Simulation summary

compound & symmetry & method & electronic heat capacity coefficient γ [mJ/(mol K²)] & experiment \\
\hline
A15 Nb$_3$Sn & - & PBEsol+DMFT & 22.188 & Sommerfeld coefficient 54 mJ/(mol K²) (sintered powder, in 52 kG field, extrapolated to 0 K) \\
Y$_4$CoCuS$_2$ & Amm2, no. 38 & PBEsol+DMFT & 13.904 & - \\